First-principles data

r²SCAN+rVV10 with independent particles and G0W0's gap, at long wavelengths run on K3P in No. 194, gap: G0W0, wavelength: 589, thickness: 500 finished: independent-particle refractive index in the long-wavelength limit = 2.38, long-wavelength birefringence in the independent-particle approximation = 0.154
r²SCAN with independent particles and HSE06's gap, at long wavelengths run on Cu2MoTe4 in No. 121, gap: HSE06, wavelength: 589, thickness: 500 finished: independent-particle refractive index in the long-wavelength limit = 3.43, long-wavelength birefringence in the independent-particle approximation = 0.206